DFT results

DFT-PBEsol run on α-CTa₂ in P3̄m1, under 3 GPa finished: volumetric strain = -1.068 %
DFT-r2SCAN run on CNNaO in R3m, under 5 GPa finished: volumetric strain = -12.12 %